Simulation summary

Formula & Symmetry & Functional & Interlayer distance in the bulk crystal [Å] & Shortest interatomic distance between layers [Å] \\
\hline
NiRhTe4 & P2/m & r2SCAN+rVV10 & 5.30 & 3.44 \\
C16H16CdN6O8 & P-1, No. 2 & r2SCAN+rVV10 & 5.47 & 2.24 \\
Ag1 Nb1 O7 Se2 & Cmcm, No. 63 & r2SCAN+rVV10 & 5.35 & 2.81 \\
Ge2 Rh1 Se2 Te2 & C2/m, No. 12 & r2SCAN+rVV10 & 7.77 & 3.38 \\
Cl8 Ga2 Sr1 U1 & P2/m, No. 10 & r2SCAN+rVV10 & 4.83 & 3.17 \\